Calculations on V$_4$Sr$_4$O$_{11}$ (space group Pm, No. 6) with r2SCAN+U and HSE06 (remark: signs depend on the cell's orientation) yield a piezoelectric strain coefficient d$_{11}$ of -5.2 pC/N, a piezoelectric strain coefficient d$_{12}$ of 1.2 pC/N, a piezoelectric strain coefficient d$_{13}$ of 0.6 pC/N, a piezoelectric strain coefficient d$_{15}$ of -2.9 pC/N, a piezoelectric strain coefficient d$_{24}$ of 5.4 pC/N and a piezoelectric strain coefficient d$_{26}$ of -2.3 pC/N.
Calculations on MnNa$_6$Te$_4$ (space group P6$_3$mc, No. 186) with r2SCAN+rVV10 and HSE06 (remark: signs depend on the cell's orientation) yield a piezoelectric strain coefficient d$_{15}$ of 9.8 pC/N, a piezoelectric strain coefficient d$_{31}$ of 7.3 pC/N and a piezoelectric strain coefficient d$_{33}$ of -20.7 pC/N.
Calculations on AlScSr$_2$Se$_5$ (space group Cmc2$_1$, No. 36) with r2SCAN+rVV10 and r2SCAN (remark: signs depend on the cell's orientation) yield a piezoelectric strain coefficient d$_{15}$ of 3.3 pC/N, a piezoelectric strain coefficient d$_{24}$ of 0.3 pC/N, a piezoelectric strain coefficient d$_{31}$ of -0.2 pC/N, a piezoelectric strain coefficient d$_{32}$ of 6.1 pC/N and a piezoelectric strain coefficient d$_{33}$ of -2.8 pC/N.
With r2SCAN+U and HSE06, we obtain for Mn$_5$LaSr$_4$O$_{13}$ (space group Pm, No. 6) (remark: signs depend on the cell's orientation) a piezoelectric strain coefficient d$_{31}$ of -0.4 pC/N, a piezoelectric strain coefficient d$_{32}$ of -0.3 pC/N, a piezoelectric strain coefficient d$_{33}$ of 1.2 pC/N and a piezoelectric strain coefficient d$_{35}$ of 0.2 pC/N.